## Ag2SiTe3 [Cc]
GGA-PBEsol results
conventional cell volume: 703.5 Å³
number of atoms in the cell: 24
volume per atom: 29.31 Å³

## scandium cobalt nickel boride (Sc2CoNi5B4) [Cmmm]
MACE-MPA-0 (machine-learned potential) results
cell volume (Z = 2): 250.1 Å³

## CaAlSiN3 [Cc]
GGA-PBE results
conventional cell volume (24 atoms): 286.1 Å³
volume per atom: 11.92 Å³

## CsNaZn2P2 [P4mm]
HSE results
unit cell volume: 148.5 Å³
number of formula units Z: 1

## Ir-Zn-Al compound IrZn2Al [I4/mmm]
r²SCAN results
unit cell volume: 109.4 Å³
number of formula units Z: 2

## Ag3TaSSe3 [R3m]
MACE-MPA-0+D3(BJ) (machine-learned potential) results
conventional cell volume (hexagonal axes): 690.0 Å³
number of formula units Z: 3
volume per atom: 28.75 Å³

## CrFeRhGe [F-43m]
r²SCAN results
cell volume: 209.4 Å³
number of atoms in the cell: 16

## scandium iron boride (Sc2Fe21B6) [Fm-3m]
GGA-PBE results
volume of the unit cell (Z = 4): 1232 Å³

## MgLaCu2Al [I-4m2]
HSEsol results
unit cell volume (10 atoms): 196.0 Å³

## Sr4STe2Se [Cmmm]
MACE-MPA-0+D3(BJ) (machine-learned potential) results
unit cell volume: 520.7 Å³
number of formula units Z: 2

## silver copper iron oxide (AgCuFe2O4) [P-6m2]
GGA-PBEsol results
unit-cell volume: 81.75 Å³
number of atoms in the cell: 8
volume per atom: 10.22 Å³

## LaZnSbO [P4/nmm]
r2SCAN+rVV10 results
unit cell volume: 168.7 Å³
number of formula units Z: 2
volume per atom: 21.09 Å³

## potassium silver chloride (K2AgCl3) [Imm2]
r2SCAN+rVV10 results
unit cell volume: 319.8 Å³
number of atoms in the cell: 12
volume per atom: 26.65 Å³

## zircon-type LuPO4 [I41/amd]
GGA-PBEsol results
cell volume: 274.8 Å³
number of atoms in the cell: 24

## BaSrCu2Se2F2 [P4mm]
GGA-PBEsol results
conventional cell volume: 149.1 Å³
number of atoms in the cell: 8

## GeBi2Sb2S7 [P3m1]
DFT-LDA results
unit cell volume: 272.1 Å³
number of atoms in the cell: 12

## cubic HfB
SevenNet-l3i5 (machine-learned potential) results
cell volume V: 113.2 Å³
number of atoms in the cell: 8

## MgAlSi [P4/nmm]
WC results
volume of the unit cell: 108.4 Å³
number of atoms in the cell: 6
volume per atom: 18.07 Å³

## Pb2SeTe [P-4m2]
PET-OMat-S (machine-learned potential) results
unit cell volume: 179.5 Å³
number of formula units Z: 1

## LaPdInGa2 [F222]
r2SCAN+D3(BJ) results
volume of the unit cell (20 atoms): 413.6 Å³
volume per atom: 20.68 Å³

## fcc Ni
GGA-PBEsol results
unit cell volume (4 atoms): 41.70 Å³

## NiSeO3 [Pnma]
GGA-PBEsol results
remark: not the ground state
cell volume: 212.1 Å³
number of formula units Z: 4

## gallium indium nitride (GaIn4N5) [Imm2]
r²SCAN results
unit cell volume: 293.6 Å³
number of formula units Z: 2

## Cu2HgSiSe4 [I-4]
GGA-PBE results
volume of the unit cell: 375.3 Å³
number of atoms in the cell: 16
volume per atom: 23.46 Å³

## LiAgBa2Te2F2 [P-4m2]
DFT-LDA results
cell volume V: 184.0 Å³
number of formula units Z: 1
volume per atom: 23.00 Å³

## Li11B12C12 [P-31m]
r²SCAN results
volume of the unit cell: 273.3 Å³
number of formula units Z: 1

## Co-Ag-Sn compound CoAgSn2 [P-3m1]
MACE-MPA-0 (machine-learned potential) results
unit cell volume: 80.36 Å³
number of atoms in the cell: 4

## W5Mo [P-3m1]
GGA-PBEsol results
cell volume V (6 atoms): 93.79 Å³

## C16 Zr2Ni [I4/mcm]
r²SCAN results
volume of the conventional unit cell (12 atoms): 219.5 Å³
volume per atom: 18.29 Å³

## Au2Al [C2/c]
PET-OMAD-S (machine-learned potential) results
volume of the unit cell: 195.9 Å³
number of formula units Z: 4

## TaVO4 [P21212]
r2SCAN+rVV10 results
volume of the unit cell: 130.3 Å³
number of atoms in the cell: 12

## BePb3S4 [I-42m]
HSE results
volume of the conventional unit cell (16 atoms): 461.0 Å³